DFT results

r2SCAN+rVV10 and r2SCAN run on rock-salt strontium monosulfide finished: Raman scattering efficiency of the most intense mode = 0 ×10⁻⁹ per cm per sr, Raman efficiency (total) = 0 ×10⁻⁹ per cm per sr, average electronic contribution to the dielectric constant = 4.30; vs experiment: electronic permittivity 4.4 (rock-salt)